Simulation summary

[PBEsol+U+V] TiV(PO4)2 in C2/m, element: V: average Hubbard interaction ⟨U⟩ by the linear-response (LR) method = 6.31 eV, mean linear-response V (metal–ligand) = 1.23 eV, d character of the VBM (PBEsol+U+V) = 41 %